DFT results

[GGA-PBEsol] RbCaSbI6 in P312: shear modulus (Hill average) = 3.11 GPa, Young's modulus (Hill average) = 8.30 GPa, elastic constant C11 = 19.05 GPa, elastic constant C12 = 11.22 GPa, elastic constant C13 = 6.79 GPa
[r2SCAN+rVV10 with HSE06 band edges] cubic SrTiO3 (110)/monoclinic Bi2In4S9 (001) stack: valence offset (film less substrate) = -1.36 eV, conduction offset (film less substrate) = -0.327 eV
[r²SCAN] Al4GaCo2Zr in I4/mmm: field gradient Vzz (Zr) = 1.22 ×10²¹ V/m², field gradient's asymmetry (Zr) = 0.00, quadrupole coupling size (Zr) = 5.20 MHz, highest NQR line (Zr) = 1.56 MHz, field gradient Vzz (Co) = -2.94 ×10²¹ V/m², field gradient's asymmetry (Co) = 0.00
[r²SCAN] Ag2SrBa2 in P4/mbm: nearest neighbours (Ag–Ag) = 2.99 Å, nearest neighbours (Ba–Ag) = 3.55 Å, nearest neighbours (Sr–Ag) = 3.56 Å
[r²SCAN] delta1-lithium zinc orthophosphate: largest Pockels coefficient = 1.04 pm/V, largest n3r = 4.36 pm/V, largest n3r over the permittivity along the field = 0.85 pm/V
[r²SCAN] In2Ag2TeS3 in C2: net moment = 0.0 μB/atom
[GGA-PBEsol] GaAuBi2 in R3m, at 6 GPa: volume = 28 Å³/atom
[r²SCAN] Ag3NSeO3 in R3c: nearest neighbours (Se–O) = 1.68 Å, nearest neighbours (N–Se) = 1.73 Å, nearest neighbours (Ag–N) = 2.15 Å